{"compound": "Li4NBr", "space_group": "R-3m", "method": "r2SCAN+rVV10", "unit cell volume (hexagonal axes, Z = 3) [Å³]": 241.9}
{"compound": "monoclinic In4P2AsSb", "space_group": "Cm, no. 8", "method": "GGA-PBE", "unit cell volume [Å³]": 471.6, "number of atoms in the cell": 16, "volume per atom [Å³]": 29.48}
{"compound": "trigonal Ta2SnS2Se4", "space_group": "P3m1, no. 156", "method": "LDA", "unit cell volume [Å³]": 194.9, "number of formula units Z": 1}
{"compound": "hexagonal BaY", "space_group": "P-6m2, no. 187", "method": "PET-OMat-S (machine-learned potential)", "unit cell volume [Å³]": 85.55, "number of formula units Z": 1}
{"compound": "triclinic C14H4S12", "space_group": "P-1, no. 2", "method": "rVV10", "unit cell volume [Å³]": 454.8, "number of formula units Z": 1}
{"compound": "NaMg2In2Cl7", "space_group": "C2/m", "method": "r2SCAN+rVV10", "unit cell volume [Å³]": 613.4, "number of atoms in the cell": 24}
{"compound": "KAg3ZrSe4", "space_group": "P-43m", "method": "HSE06", "unit cell volume (Z = 1) [Å³]": 277.7, "volume per atom [Å³]": 30.85}
{"compound": "diamond-cubic Ge", "method": "GGA-PBEsol", "unit cell volume (8 atoms) [Å³]": 182.7}
{"compound": "GaAlSb2", "space_group": "P-4m2", "method": "LDA", "unit cell volume [Å³]": 112.3, "number of formula units Z": 1}
{"compound": "tetragonal Ir3Ga2Al", "space_group": "P4/mmm, no. 123", "method": "BEEF-vdW", "unit cell volume [Å³]": 85.15, "number of atoms in the cell": 6}
{"compound": "HgPSeS2", "space_group": "P-1", "method": "r2SCAN+rVV10", "unit cell volume (10 atoms) [Å³]": 243.4}
{"compound": "rhombohedral LuCuO2", "space_group": "R-3m, no. 166", "method": "r2SCAN+U", "unit cell volume (hexagonal axes) [Å³]": 174.1, "number of atoms in the cell": 12}
{"compound": "Ba5Ti2W2O15", "space_group": "P-3m1", "method": "r²SCAN", "unit cell volume [Å³]": 325.7, "number of atoms in the cell": 24}
{"compound": "tetragonal Ca5In2Sb", "space_group": "I4/mcm, no. 140", "method": "r²SCAN", "unit cell volume (32 atoms) [Å³]": 1016}
{"compound": "MgZrIrGa", "space_group": "F-43m", "method": "LDA", "unit cell volume (16 atoms) [Å³]": 251.7}
{"compound": "tetragonal TlCuCoCl4", "space_group": "I-4, no. 82", "method": "r2SCAN+U+rVV10", "unit cell volume [Å³]": 371.1, "number of formula units Z": 2, "volume per atom [Å³]": 26.51}
{"compound": "monoclinic K2AgAuO2", "space_group": "C2/m, no. 12", "method": "r2SCAN+D3(BJ)", "unit cell volume [Å³]": 294.2, "number of formula units Z": 2, "volume per atom [Å³]": 24.52}
{"compound": "hexagonal VCoSi", "space_group": "P63mc, no. 186", "method": "GGA-PBEsol", "unit cell volume [Å³]": 71.59, "number of atoms in the cell": 6}
{"compound": "orthorhombic Sm2Cu5Al5", "space_group": "Pmmm, no. 47", "method": "r²SCAN", "unit cell volume (12 atoms) [Å³]": 196.8}
{"compound": "orthorhombic Al4PAs3", "space_group": "Amm2, no. 38", "method": "GGA-PBEsol", "unit cell volume [Å³]": 356.5, "number of formula units Z": 2}
{"compound": "Rb4HgP2", "space_group": "R-3m", "method": "HISS", "unit cell volume (hexagonal axes) [Å³]": 844.1, "number of atoms in the cell": 21}
{"compound": "rhombohedral CaZrSb2", "space_group": "R-3m, no. 166", "method": "TPSS", "unit cell volume (hexagonal axes) [Å³]": 337.7, "number of atoms in the cell": 12}
{"compound": "SrTiF6", "space_group": "R-3", "method": "r²SCAN", "unit cell volume (hexagonal axes) [Å³]": 303.8, "number of atoms in the cell": 24}
{"compound": "tetragonal Ta2Ni", "space_group": "I4/mmm, no. 139", "method": "AM05", "unit cell volume [Å³]": 90.74, "number of formula units Z": 2}
{"compound": "tetragonal Ta8Ru3Zn", "space_group": "P4/mmm, no. 123", "method": "PET-OMat-S (machine-learned potential)", "unit cell volume [Å³]": 202.0, "number of atoms in the cell": 12, "volume per atom [Å³]": 16.83}
{"compound": "D023 HfAl3", "space_group": "I4/mmm, no. 139", "method": "r2SCAN+D3", "unit cell volume (Z = 4) [Å³]": 265.6}
{"compound": "cubic K3ScI6", "space_group": "Fm-3m, no. 225", "method": "SevenNet-0 (machine-learned potential)", "unit cell volume [Å³]": 1939, "number of formula units Z": 4}
{"compound": "rhombohedral Pb2SbI", "space_group": "R-3m, no. 166", "method": "SCAN+rVV10", "unit cell volume (hexagonal axes, Z = 3) [Å³]": 421.3}
{"compound": "tetragonal Nb2Fe", "space_group": "I4/mmm, no. 139", "method": "PET-OMat-S (machine-learned potential)", "unit cell volume [Å³]": 95.62, "number of formula units Z": 2}
{"compound": "L10 TaIr", "method": "mBEEF", "unit cell volume (Z = 1) [Å³]": 30.57}
{"compound": "tetragonal Mg2Ir5B2P", "space_group": "P4/mbm, no. 127", "method": "r²SCAN", "unit cell volume (20 atoms) [Å³]": 252.2, "volume per atom [Å³]": 12.61}
{"compound": "tetragonal Rh2NiAl3", "space_group": "P4/mmm, no. 123", "method": "GGA-PBEsol", "unit cell volume [Å³]": 76.17, "number of formula units Z": 1}